Computed values

crystal, symmetry, case, method, remark, formation energy [eV per atom]
Mg6ZrO8, Fm-3m, -, r2SCAN, -, -2.99
triclinic AlAg2BaF8, No. 2, -, r2SCAN, -, -2.83
orthorhombic TaYN2, No. 62, -, PBEsol, -, -1.61
tetragonal Pt2LaO4, No. 88, -, r2SCAN, -, -1.78
monoclinic BiGdSrRaO6, No. 15, -, r2SCAN, -, -2.57
monoclinic TmHo2Cs3Te6, No. 12, -, r2SCAN+rVV10, -, -1.65
trigonal CuLaCs2Br6, No. 164, -, r2SCAN+rVV10, -, -1.79
TaAl2, Cmmm, -, optB86b-vdW, doubtful: it includes the strain energy of another functional's geometry, -0.22
CaPdAlGe, R3m, -, r2SCAN+D3(BJ)-ATM, -, -0.65
β-HfB2O5, -, -, PBEsol, -, -2.90
hexagonal MnTaGe, No. 189, -, mBEEF, doubtful: it includes the strain energy of another functional's geometry, -0.24
orthorhombic Ga2SrTe2Se2, No. 66, -, HSEsol, -, -1.03
monoclinic Zn2MoO7Se, No. 4, -, HSE06, -, -1.51
Ti2VIr2CoAl2, I222, -, PET-OMat-S (machine-learned potential), -, -0.73
cubic NiCs2F6, No. 225, -, r2SCAN+U, -, -2.42
tetragonal In12La3Ca, No. 123, -, r2SCAN, -, -0.54
Fr3(B12H12)I, R-3m, -, r2SCAN, -, -0.51
tetragonal Pb5O4, No. 129, -, r2SCAN+rVV10, -, -1.12
tetragonal Ni2Sc2Ca, No. 127, -, r2SCAN, -, -0.18
CdTe0.486Se0.514, F-43m, random alloy, r2SCAN+rVV10, -, -0.61
triclinic InSe3, No. 1, -, r2SCAN+rVV10, -, -0.34
monoclinic NiCo3P4O16, No. 6, -, r2SCAN+U, -, -1.87
tetragonal Ni3Pt4Co, No. 139, -, PET-OMat-S (machine-learned potential), -, -0.10
orthorhombic AgLaCaSi3, No. 69, -, r2SCAN, -, -0.63